Simulation summary

r²SCAN predicts that a Ca<sub>2</sub>MnIr<sub>3</sub>(0001) slab (R-3m) (Ca-terminated, with 3 Ir beneath) has a work function of 1.85 eV. r2SCAN+rVV10 predicts that K<sub>2</sub>CuBr<sub>3</sub> (Pnma) (remark: without LO-TO splitting) has a highest zone-center phonon frequency of 171 cm⁻¹. r2SCAN+U predicts that Sr<sub>2</sub>Mn<sub>2</sub>O<sub>5</sub> (Cmmm) has an electron density of states mass of 2.1 m_e, an effective density of conduction states at 300 K of 7.6e+19 per cm³, a distance to the next conduction band of its spin of 0.26 eV, a hole mass of 0.68 m_e, a hole density of states mass of 2.2 m_e and an effective density of valence states at 300 K of 8.1e+19 per cm³. r2SCAN+rVV10 shifted to the HSE06 gap predicts that GdSbI<sub>6</sub> (C2) has an onset of direct absorption at 1 per μm of 3.21 eV, a calculated onset above band gap of 0.21 eV, an onset of direct absorption at 10 per μm of 3.60 eV, a direct absorption at 589 nm of 0.00 per μm and an efficiency of an ideal solar cell 0.5 μm thick by direct absorption of 2.6 %. r2SCAN+rVV10 predicts that MgZnSe2 (Pmc21) has a mean on site force constant (Mg) of 103 N/m, a mean on site force constant (Zn) of 97 N/m and a mean on site force constant (Se) of 126 N/m. r²SCAN gives LiGaS2 (Pna21) a quadrupole coupling size (Ga) of 2.16 MHz and a highest NQR line (Ga) of 1.10 MHz. r²SCAN predicts that a self-trapped hole in CdBeS2 (Pna21) (remark: no self-trapped carrier was found) has a trapping energy of 0.00 eV. r²SCAN predicts that La<sub>3</sub>Al<sub>3</sub>Ge<sub>2</sub> (Cmcm) has a formation energy of -0.69 eV per atom. r²SCAN gives half-Heusler MgNiBi a states at the Fermi level of 0.48 per eV per atom. r²SCAN gives AgCrSnSe<sub>4</sub> (Imma) a distance to the next valence band of its spin of 0.00 eV. HSE06 with spin–orbit coupling predicts that the Ge/Si<sub>1−x</sub>Ge<sub>x</sub> (x = 0.21875) heterojunction grown on Si<sub>0.78125</sub>Ge<sub>0.21875</sub>(110) has an electron barrier from the first layer into the second of -0.199 eV, a hole barrier from the first layer into the second of 0.843 eV, a calculated first layer's gap of 0.410 eV and a calculated second layer's gap of 1.05 eV. r²SCAN predicts that Zr<sub>2</sub>Ni<sub>2</sub>Cu (C2/c) has a density of 7.854 g/cm³, a mean distance to the nearest neighbour of 2.500 Å, a lattice constant a of 8.800 Å, a lattice constant b of 5.119 Å, a lattice constant c of 7.138 Å and a β of the conventional cell of 107.1 °. HSE06+D3 gives β-O (R-3m) (at 1.5 GPa) (remark: doubtful: the pseudopotential, basis or grid may have caused an error) a calculated band gap of 3.84 eV. r2SCAN+rVV10 gives CaSO<sub>4</sub>·2H<sub>2</sub>O gypsum a rms displacement along one axis at 0 K (Ca) of 0.050 Å, a rms displacement along one axis at 0 K (H) of 0.147 Å, a rms displacement along one axis at 0 K (S) of 0.044 Å and a rms displacement along one axis at 0 K (O) of 0.069 Å. HSE06 predicts that N substituting for P (site 3 of 4) in In7P4As2Sb (Cm) (1 in 12) has a calculated gap between filled and empty levels of 0.000 eV. r2SCAN+U predicts that BaFe<sub>2</sub>F<sub>8</sub> (C2) has a nearest neighbours (Fe–F) of 1.88 Å and a nearest neighbours (Ba–F) of 2.67 Å. r2SCAN with HSE06 band edges predicts that a Se antisite on the Zn site (SeZn) in MgZn<sub>2</sub>Se<sub>3</sub> (Cc) (site 4a at 0.0 0.42 0.0, in the growth that favours it most) has a formation energy with Fermi level at valence band top (charge +2) of 0.77 eV, a formation energy with Fermi level at valence band top (charge +1) of 1.09 eV, a formation energy with Fermi level at valence band top (charge 0) of 1.79 eV, a formation energy with Fermi level at valence band top (charge -1) of 3.69 eV and a formation energy with Fermi level at valence band top (charge -2) of 5.68 eV. r²SCAN predicts that La3AlSi2 (Pnma) has a states at the Fermi level per eV per atom of its element (La 5d) of 0.79, a states at the Fermi level per eV per atom of its element (La 4f) of 0.061, a states at the Fermi level per eV per atom of its element (Al 3p) of 0.16 and a states at the Fermi level per eV per atom of its element (Si 3p) of 0.18. HSE06 predicts that Ca3Al2N4 (Pnna) has a calculated least direct gap of 3.63 eV and a calculated band gap with spin-orbit coupling of 3.63 eV. r2SCAN+U+rVV10 gives Co<sub>2</sub>MnO<sub>6</sub> (Cmce) a mean Bader charge (Co) of 1.68 e, a mean Bader charge (Mn) of 2.00 e and a mean Bader charge (O) of -0.89 e. r²SCAN predicts that La4InAl (C2/m) (remark: metallic, and in good metals electrons carry most of the heat) has a bulk over shear modulus of 1.65, a longitudinal sound speed of 3.30 km/s, a transverse sound speed of 1.91 km/s, a mean sound speed of 2.12 km/s, a Debye temperature of 201 K and a minimum lattice thermal conductivity of 0.40 W/(m K). r2SCAN+rVV10 with HSE06 band edges gives monolayer WSe<sub>2</sub> supported on Au(111) (remark: this method failed a lab check: a barrier's change between two contacts, against spectra) an electron barrier of 0.925 eV and a hole barrier of 0.824 eV. r2SCAN+rVV10 predicts that SrBi<sub>2</sub>Cu<sub>2</sub>O<sub>4</sub>Te<sub>2</sub> (I4/mmm) has a states at the Fermi level of 0.33 per eV per atom. r2SCAN+U gives CoMnCr<sub>2</sub>O<sub>6</sub> (R3) an electrons per atom (filled shells, Co 3d) of 7.2, a band centre from the valence band top (filled shells, Co 3d) of -2.82 eV, an electrons per atom (filled shells, Mn 3d) of 4.8, a band centre from the valence band top (filled shells, Mn 3d) of -4.54 eV, an electrons per atom (filled shells, Cr 3d) of 4.1 and a band centre from the valence band top (filled shells, Cr 3d) of -2.41 eV.